Computed values

InMg14LiSeS15 (space group P4mm) by HSE -> unit-cell volume 571.5 Å³, number of formula units Z 1, volume per atom 17.86 Å³
KGaGeS4 (space group I-4) by LDA -> unit-cell volume (14 atoms) 336.4 Å³
W2Hf2SrS6 (space group P4/mmm) by PET-OMAD-S (machine-learned potential) -> unit-cell volume 211.6 Å³, number of formula units Z 1
Sn2Ru6Mn3Sb (space group P-3m1) by r²SCAN -> unit-cell volume 179.4 Å³, number of formula units Z 1
Sr2SbBr (space group R-3m) by HSE -> unit-cell volume (hexagonal axes, 12 atoms) 447.7 Å³
V2InCs3Cl9 (space group C2/m) by r2SCAN+U+rVV10 -> unit-cell volume (30 atoms) 851.1 Å³
magnesite (MgCO3) by HSE -> unit-cell volume (hexagonal axes) 280.2 Å³, number of formula units Z 6
SrCaZnTe3 (space group Cmcm) by r2SCAN+D3(BJ) -> unit-cell volume (Z = 4) 749.2 Å³